DFT results

Formula & Space group & Functional & Remark & Formation enthalpy [eV atom⁻¹] \\
\hline
BiGeTe3 & C2/m & r2SCAN+rVV10 & - & -0.10 \\
Ni2Cu4SnBi7 & Pm & WC & doubtful: it includes the strain energy of another functional's geometry & 0.07 \\